Calculated properties

Nb2Pd3Pt3 (Pmmm) by HSE06 hybrid DFT -> unit cell volume (8 atoms) 122.2 Å³